Compound, Symmetry, Method, Result
Sr2Ag2ZrSe5, C2/m, r2SCAN meta-GGA, unit-cell volume 508.8 Å³; number of atoms in the cell 20
C9H5NO3, Pbcn, r²SCAN+rVV10, unit cell volume 742.3 Å³; number of formula units Z 4
TlBiTe2, R-3m, DFT (PBEsol), cell volume (hexagonal axes) 405.1 Å³; number of formula units Z 3
Ag2HgSnTe4, I-42m, r2SCAN meta-GGA, conventional cell volume (Z = 2) 544.0 Å³